r2SCAN+rVV10 predicts that Sn₃O₄ in C2/m has a magnetic moment of 0.00 μB/formula unit.
DFT (r2SCAN) predicts that Ga₂Co₁₅Ce₂ in R-3m has a magnetic moment of 22.06 μB/formula unit.